Computed values

magnesium bromide chloride [C2/m] | r2SCAN+rVV10 | m*_DOS,h: 6.2 m_0 | Nv at room temperature: 3.8e+20 per cm³ | E(VB) − E(VB−1): 0.00 eV
NbSe2Br2 [P-1] | r2SCAN+rVV10 | m*_DOS,h: 3.7 m_0 | Nv at room temperature: 1.8e+20 per cm³ | E(VB) − E(VB−1): 0.78 eV